{"formula": "LaAgSb₂O₅", "sg": "P4/mbm, no. 127", "xc": "r2SCAN+rVV10", "net magnetic moment [μB per formula unit]": 0.00}
{"formula": "CuNiNbO₄", "sg": "P4₁22, no. 91", "xc": "PBE+U", "remark": "another spin order may be lower", "net magnetic moment [μB per formula unit]": 2.00}
{"formula": "Si2(CN2)N2", "sg": "Aea2", "xc": "r2SCAN", "net magnetic moment [μB per formula unit]": 0.00}
{"formula": "Y2CoNi4Sn3", "sg": "P-4m2", "xc": "r2SCAN", "remark": "doubtful; another spin order may be lower", "net magnetic moment [μB per formula unit]": 2.36}
{"formula": "NaLa₃Zn₄I₂", "sg": "R3̄m, no. 166", "xc": "r2SCAN", "net magnetic moment [μB per formula unit]": 0.03}
{"formula": "chalcopyrite AgGaSe2", "sg": "I-42d", "xc": "r2SCAN", "net magnetic moment [μB per formula unit]": 0.00}
{"formula": "PtGa3", "sg": "Cmcm", "xc": "r2SCAN", "net magnetic moment [μB per formula unit]": 0.00}
{"formula": "InGa₃Al₃", "sg": "I4mm, no. 107", "xc": "r2SCAN", "net magnetic moment [μB per formula unit]": 0.00}
{"formula": "FeCoPd", "sg": "Imm2", "xc": "PBEsol", "remark": "another spin order may be lower", "net magnetic moment [μB per formula unit]": 4.77}
{"formula": "HfNi5", "sg": "F-43m", "xc": "r2SCAN+rVV10", "net magnetic moment [μB per formula unit]": 1.46}
{"formula": "BaSrEr2Se3S2", "sg": "Cmc21", "xc": "PBE", "remark": "4f moments left out", "net magnetic moment [μB per formula unit]": 0.00}
{"formula": "BaPdCl₆", "sg": "R3̄, no. 148", "xc": "r2SCAN", "net magnetic moment [μB per formula unit]": 0.00}
{"formula": "NiMoO₃", "sg": "R3̄, no. 148", "xc": "r2SCAN", "remark": "another spin order may be lower", "net magnetic moment [μB per formula unit]": 1.02}
{"formula": "SrCdMn₂O₆", "sg": "Pmn2₁, no. 31", "xc": "r2SCAN+U", "net magnetic moment [μB per formula unit]": 0.00}
{"formula": "CaB₂C₆", "sg": "Amm2, no. 38", "xc": "r2SCAN+rVV10", "net magnetic moment [μB per formula unit]": 0.00}
{"formula": "Mg₄Pt₂GaGe", "sg": "P4/mmm, no. 123", "xc": "r2SCAN", "net magnetic moment [μB per formula unit]": 0.00}